Calculated properties

Crystal & Symmetry & Case & Method & Result \\
\hline
YRh₄B₄ & P4₂/nmc & neutral vacancy on the yttrium sublattice, Y-rich & r²SCAN & unrelaxed defect formation energy 4.52 eV; change in total magnetic moment 0.0 μB \\
Ag2GeTeO6 & R3 & electrons & HSE06+SOC & 300 K Seebeck coefficient when doped to 1e+18 carriers per cubic centimeter -338 μV K⁻¹; 300 K Seebeck coefficient when doped to 1e+19 carriers per cubic centimeter -155 μV K⁻¹; 300 K Seebeck coefficient when doped to 1e+20 carriers per cubic centimeter -42 μV K⁻¹ \\